MnInAlSe4 (I-4) by r2SCAN+rVV10 => Vzz(Mn) -0.142 ×10²¹ V/m², electric field gradient asymmetry η at the manganese nucleus 0.04, magnitude of e²qQ/h at the Mn site 1.14 MHz, highest Mn NQR frequency 0.341 MHz, Vzz(In) -0.50 ×10²¹ V/m², electric field gradient asymmetry η at the indium nucleus 0.06
TlCuHgS2 (P2/c, No. 13) by r2SCAN+rVV10 => Vzz(Tl) 3.96 ×10²¹ V/m², Vzz(Cu) -10.3 ×10²¹ V/m², electric field gradient asymmetry η at the copper nucleus 0.13, magnitude of e²qQ/h at the Cu site 54.8 MHz, highest Cu NQR frequency 27.5 MHz
Rh2TiAl (I4/mmm) by r2SCAN => Vzz(Rh) 1.21 ×10²¹ V/m², electric field gradient asymmetry η at the rhodium nucleus 0.00, Vzz(Ti) -0.13 ×10²¹ V/m², electric field gradient asymmetry η at the titanium nucleus 0.00, magnitude of e²qQ/h at the Ti site 0.752 MHz, highest Ti NQR frequency 0.161 MHz
Nb2Pd8As (Immm, No. 71) by r2SCAN => Vzz(Nb) -6.95 ×10²¹ V/m², electric field gradient asymmetry η at the niobium nucleus 0.43, magnitude of e²qQ/h at the Nb site 53.8 MHz, highest Nb NQR frequency 8.83 MHz, Vzz(As) 12.8 ×10²¹ V/m², electric field gradient asymmetry η at the arsenic nucleus 0.37
NbIr3Ga2 (P4/mmm, No. 123) by r2SCAN => Vzz(Nb) 0.93 ×10²¹ V/m², electric field gradient asymmetry η at the niobium nucleus 0.00, magnitude of e²qQ/h at the Nb site 7.20 MHz, highest Nb NQR frequency 1.20 MHz, Vzz(Ga) -1.28 ×10²¹ V/m², electric field gradient asymmetry η at the gallium nucleus 0.00
Ta3Ru (Cmcm) by r2SCAN => Vzz(Ru) -4.51 ×10²¹ V/m², electric field gradient asymmetry η at the ruthenium nucleus 0.08, magnitude of e²qQ/h at the Ru site 50.1 MHz, highest Ru NQR frequency 15.0 MHz
SrMgRh2Ga2 (P-3m1, No. 164) by r2SCAN => Vzz(Sr) -3.14 ×10²¹ V/m², electric field gradient asymmetry η at the strontium nucleus 0.00, magnitude of e²qQ/h at the Sr site 23.1 MHz, highest Sr NQR frequency 3.86 MHz, Vzz(Mg) 1.65 ×10²¹ V/m², electric field gradient asymmetry η at the magnesium nucleus 0.00
CaNi2GeSi (I4mm, No. 107) by r2SCAN => Vzz(Si) 3.29 ×10²¹ V/m², electric field gradient asymmetry η at the silicon nucleus 0.00
ZrAg2Zn9 (R-3m) by r2SCAN => Vzz(Zr) 4.45 ×10²¹ V/m², electric field gradient asymmetry η at the zirconium nucleus 0.00, magnitude of e²qQ/h at the Zr site 18.9 MHz, highest Zr NQR frequency 5.68 MHz, Vzz(Ag) -0.26 ×10²¹ V/m², electric field gradient asymmetry η at the silver nucleus 0.00
MgSb2Se4 (Cmc21) by r2SCAN+rVV10 => Vzz(Mg) -0.56 ×10²¹ V/m², electric field gradient asymmetry η at the magnesium nucleus 0.12, magnitude of e²qQ/h at the Mg site 2.72 MHz, highest Mg NQR frequency 0.812 MHz
LaNiTeO6 (C2, No. 5) by r2SCAN+U => Vzz(La) -13.5 ×10²¹ V/m², electric field gradient asymmetry η at the lanthanum nucleus 0.21, magnitude of e²qQ/h at the La site 67.0 MHz, highest La NQR frequency 14.3 MHz, Vzz(Ni) -6.49 ×10²¹ V/m², electric field gradient asymmetry η at the nickel nucleus 0.09
KTlHgCl4 (P21/m, No. 11) by r2SCAN+rVV10 => Vzz(K) -1.02 ×10²¹ V/m², electric field gradient asymmetry η at the potassium nucleus 0.73, magnitude of e²qQ/h at the K site 1.49 MHz, highest K NQR frequency 0.806 MHz, Vzz(Tl) -4.97 ×10²¹ V/m², electric field gradient asymmetry η at the thallium nucleus 0.88
C8H24Cl6N2Re (Fm-3m, No. 225) by r2SCAN+rVV10 => Vzz(C) 4.20 ×10²¹ V/m², electric field gradient asymmetry η at the carbon nucleus 0.00, Vzz(Cl) 15.1 ×10²¹ V/m², electric field gradient asymmetry η at the chlorine nucleus 0.00, magnitude of e²qQ/h at the Cl site 29.8 MHz, highest Cl NQR frequency 14.9 MHz
CaSc4O6 (Cmcm, No. 63) by r2SCAN => Vzz(Ca) 3.57 ×10²¹ V/m², electric field gradient asymmetry η at the calcium nucleus 0.27, magnitude of e²qQ/h at the Ca site 3.52 MHz, highest Ca NQR frequency 0.750 MHz
Li4AlNbO6 (C2, No. 5) by r2SCAN => Vzz(Al) -0.169 ×10²¹ V/m², electric field gradient asymmetry η at the aluminum nucleus 0.46, magnitude of e²qQ/h at the Al site 0.599 MHz, highest Al NQR frequency 0.173 MHz, Vzz(Nb) 4.52 ×10²¹ V/m², electric field gradient asymmetry η at the niobium nucleus 0.30
RbHC4O4Cl6 (C2/c, No. 15) by r2SCAN+rVV10 => Vzz(Rb) 3.67 ×10²¹ V/m², electric field gradient asymmetry η at the rubidium nucleus 0.50, magnitude of e²qQ/h at the Rb site 11.8 MHz, highest Rb NQR frequency 6.16 MHz, Vzz(H) 0.34 ×10²¹ V/m², electric field gradient asymmetry η at the hydrogen nucleus 0.85
ZrNbMn2 (P4/mmm, No. 123) by r2SCAN => Vzz(Zr) -6.95 ×10²¹ V/m², electric field gradient asymmetry η at the zirconium nucleus 0.00, magnitude of e²qQ/h at the Zr site 29.6 MHz, highest Zr NQR frequency 8.88 MHz, Vzz(Nb) 5.01 ×10²¹ V/m², electric field gradient asymmetry η at the niobium nucleus 0.00
Eu3Ag2 (P4/mbm, No. 127) by r2SCAN => Vzz(Ag) -4.27 ×10²¹ V/m², electric field gradient asymmetry η at the silver nucleus 0.51
Cs3CaV2O8 (C2/m, No. 12) by r2SCAN => Vzz(Ca) 0.53 ×10²¹ V/m², electric field gradient asymmetry η at the calcium nucleus 0.38, magnitude of e²qQ/h at the Ca site 0.523 MHz, highest Ca NQR frequency 0.110 MHz, Vzz(V) -0.82 ×10²¹ V/m², electric field gradient asymmetry η at the vanadium nucleus 0.44
LaOs2Si2 (I4/mmm, No. 139) by r2SCAN => Vzz(La) -20.2 ×10²¹ V/m², electric field gradient asymmetry η at the lanthanum nucleus 0.00, magnitude of e²qQ/h at the La site 101 MHz, highest La NQR frequency 21.6 MHz, Vzz(Si) 2.91 ×10²¹ V/m², electric field gradient asymmetry η at the silicon nucleus 0.00
BaSr3Zn8 (P3m1, No. 156) by r2SCAN => Vzz(Ba) 1.25 ×10²¹ V/m², electric field gradient asymmetry η at the barium nucleus 0.00, magnitude of e²qQ/h at the Ba site 7.11 MHz, highest Ba NQR frequency 3.56 MHz
NaBe2GaF8 (C2/m, No. 12) by r2SCAN => Vzz(Na) -1.83 ×10²¹ V/m², electric field gradient asymmetry η at the sodium nucleus 0.26, magnitude of e²qQ/h at the Na site 4.59 MHz, highest Na NQR frequency 2.32 MHz, Vzz(Be) -0.48 ×10²¹ V/m², electric field gradient asymmetry η at the beryllium nucleus 0.12
Th2Fe2In (Cmmm, No. 65) by r2SCAN => Vzz(Th) -9.02 ×10²¹ V/m², electric field gradient asymmetry η at the thorium nucleus 0.31, magnitude of e²qQ/h at the Th site 678 MHz, highest Th NQR frequency 200 MHz, Vzz(Fe) 6.44 ×10²¹ V/m², electric field gradient asymmetry η at the iron nucleus 0.54
TlMgTiCl6 (Cc, No. 9) by r2SCAN+U+rVV10 => Vzz(Tl) -5.18 ×10²¹ V/m², electric field gradient asymmetry η at the thallium nucleus 0.11, Vzz(Mg) 0.106 ×10²¹ V/m², electric field gradient asymmetry η at the magnesium nucleus 0.79, magnitude of e²qQ/h at the Mg site 0.511 MHz, highest Mg NQR frequency 0.140 MHz
Hf3Zr2Sn (Cmmm, No. 65) by r2SCAN => Vzz(Zr) 3.64 ×10²¹ V/m², electric field gradient asymmetry η at the zirconium nucleus 0.74, magnitude of e²qQ/h at the Zr site 15.5 MHz, highest Zr NQR frequency 4.28 MHz, Vzz(Sn) 1.36 ×10²¹ V/m², electric field gradient asymmetry η at the tin nucleus 0.38
C10H7BF2 (P21/c, No. 14) by r2SCAN+rVV10 => Vzz(B) 3.00 ×10²¹ V/m², electric field gradient asymmetry η at the boron nucleus 0.79, magnitude of e²qQ/h at the B site 2.94 MHz, highest B NQR frequency 1.62 MHz
RbMnSb (P4/nmm, No. 129) by r2SCAN+rVV10 => Vzz(Rb) 0.35 ×10²¹ V/m², electric field gradient asymmetry η at the rubidium nucleus 0.00, magnitude of e²qQ/h at the Rb site 1.14 MHz, highest Rb NQR frequency 0.568 MHz, Vzz(Mn) 1.64 ×10²¹ V/m², electric field gradient asymmetry η at the manganese nucleus 0.00
Ag2ZrTi2S6 (P-31m, No. 162) by r2SCAN => Vzz(Ti) -0.26 ×10²¹ V/m², electric field gradient asymmetry η at the titanium nucleus 0.00, magnitude of e²qQ/h at the Ti site 1.53 MHz, highest Ti NQR frequency 0.327 MHz, Vzz(S) -3.14 ×10²¹ V/m², electric field gradient asymmetry η at the sulfur nucleus 0.26
FeGeOS (P212121) by r2SCAN => Vzz(Fe) 12.4 ×10²¹ V/m², electric field gradient asymmetry η at the iron nucleus 0.33, Vzz(Ge) -17.4 ×10²¹ V/m², electric field gradient asymmetry η at the germanium nucleus 0.16, magnitude of e²qQ/h at the Ge site 82.5 MHz, highest Ge NQR frequency 13.7 MHz
La8Co2Ru (C2/m, No. 12) by r2SCAN => Vzz(Co) -9.25 ×10²¹ V/m², electric field gradient asymmetry η at the cobalt nucleus 0.36, magnitude of e²qQ/h at the Co site 93.9 MHz, highest Co NQR frequency 19.9 MHz, Vzz(Ru) -3.76 ×10²¹ V/m², electric field gradient asymmetry η at the ruthenium nucleus 0.83
K(HF)(H2PO4) (P21/c, No. 14) by r2SCAN => Vzz(K) 0.95 ×10²¹ V/m², electric field gradient asymmetry η at the potassium nucleus 0.50, magnitude of e²qQ/h at the K site 1.39 MHz, highest K NQR frequency 0.721 MHz, Vzz(P) -3.54 ×10²¹ V/m², electric field gradient asymmetry η at the phosphorus nucleus 0.46
Mg2AgGe (P4/mmm, No. 123) by r2SCAN => Vzz(Mg) -0.24 ×10²¹ V/m², electric field gradient asymmetry η at the magnesium nucleus 0.00, magnitude of e²qQ/h at the Mg site 1.14 MHz, highest Mg NQR frequency 0.341 MHz, Vzz(Ag) 2.64 ×10²¹ V/m², electric field gradient asymmetry η at the silver nucleus 0.00